DFT results

Task: estimate the vdW-DF-cx result for hexagonal Cu3Si (tricopper silicide) (P63/mmc, No. 194).
Answer: V/N 11.6 Å3/atom

Q: What does GFN1-xTB (tight binding) give for tetragonal ordered Ge0.75Si0.25 (P-4m2, No. 115) (+3% [001] uniaxial strain)?
A: The V/N is 24.0 Å3/atom.

Q: What does r2SCAN meta-GGA give for rhombohedral KO6RbTa2 (R3m, No. 160)?
A: The V/N is 13.0 Å3/atom.

Q: What does DFT (PBEsol) give for monoclinic Cd3S2Se (C2/c, No. 15)?
A: The V/N is 20.5 Å3/atom.